First-principles data

PET-OMat-S (machine-learned potential) gives tetragonal Mg₂Pd in I4/mmm a volume of the unit cell (6 atoms) of 108.5 Å³.
r2SCAN gives tetragonal ScGa₃O₃ in P4̄m2 a conventional cell volume of 95.83 Å³, a number of formula units Z of 1 and a volume per atom of 13.69 Å³.
MACE-MPA-0 (machine-learned potential) predicts that Pb4Se3Te in Pmmm has a unit cell volume of 252.8 Å³ and a number of atoms in the cell of 8.
r2SCAN+rVV10 predicts that orthorhombic PbCd₂O₄ in Pbam has a cell volume of 185.4 Å³, a number of atoms in the cell of 14 and a volume per atom of 13.24 Å³.
HSE06+D3 predicts that monoclinic Ga₂Br₄ICl in Cm has a unit-cell volume of 470.5 Å³ and a number of formula units Z of 2.
PBE predicts that orthorhombic VCoB in Pnma has a unit cell volume of 114.0 Å³ and a number of atoms in the cell of 12.
MACE-MPA-0 (machine-learned potential) gives tetragonal Hg₃P₂ in P4₂/nmc a volume of the conventional unit cell of 1023 Å³ and a number of atoms in the cell of 40.
r2SCAN predicts that MgPdAu4 in C2/m has a unit cell volume (Z = 2) of 202.6 Å³.
HSEsol predicts that In4Se3 in Pnnm has a volume of the conventional unit cell (Z = 4) of 763.0 Å³.
PBEsol gives Na3ZnCl5 in I4/mcm a unit-cell volume of 809.3 Å³, a number of atoms in the cell of 36 and a volume per atom of 22.48 Å³.
MACE-MPA-0 (machine-learned potential) predicts that tetragonal TiMn₄Te₄ in I4/m has a cell volume of 385.8 Å³, a number of atoms in the cell of 18 and a volume per atom of 21.43 Å³.
r2SCAN gives orthorhombic Li₂S₂O₇ in Pnma a unit cell volume (Z = 4) of 525.8 Å³.
r2SCAN+rVV10 gives B2 TiCo a unit-cell volume of 26.41 Å³, a number of formula units Z of 1 and a volume per atom of 13.20 Å³.
MEAM (force field) gives tetragonal Fe₂CoNi in P4/mmm a conventional cell volume (Z = 1) of 45.79 Å³ and a volume per atom of 11.45 Å³.
HSEsol predicts that rock salt SnTe in Fm3̄m has a unit cell volume of 248.2 Å³ and a number of formula units Z of 4.
OFR2 gives orthorhombic TaAlPt₃ in Cmcm a unit cell volume (20 atoms) of 311.3 Å³.